Computed values

Compound	Space group	Theory	Result
Na₂NiPd₂	C2/m	DFT-PBEsol	cell volume V (10 atoms) 190.5 Å³
Cu₂Al₃	I4/mmm	EAM (force field)	conventional cell volume (10 atoms) 149.6 Å³
Sc₄N₃	I4/mmm	hybrid DFT (HSE06)	unit cell volume 182.4 Å³; number of atoms in the cell 14
KAu4In6	P-6m2	DFT (r2SCAN)	unit cell volume (11 atoms) 256.3 Å³
ordered W₀.₂₅Mo₀.₇₅	Immm	HSE03	cell volume 124.2 Å³; number of atoms in the cell 8
Ti₅NiBSi₂	Amm2	MACE-MPA-0 (machine-learned potential)	volume of the conventional unit cell 249.2 Å³; number of formula units Z 2
Y₂BeNiO₆	Fm3̄m	r²SCAN+U	cell volume V 376.8 Å³; number of formula units Z 4; volume per atom 9.420 Å³
AcAlCl₆	P4̄	r²SCAN+rVV10	conventional cell volume (Z = 1) 268.6 Å³; volume per atom 33.57 Å³
TiV₅	P1̄	DFT-PBEsol	unit-cell volume (Z = 1) 80.88 Å³
BaLaAu₄	Cmmm	r²SCAN+D3(BJ)-ATM	cell volume 313.0 Å³; number of atoms in the cell 12; volume per atom 26.08 Å³
HfNiAs₂	R3̄m	r²SCAN+rVV10	unit-cell volume (hexagonal axes, 48 atoms) 800.2 Å³
VSi3	Pm-3n	SevenNet-l3i5 (machine-learned potential)	unit cell volume (8 atoms) 110.1 Å³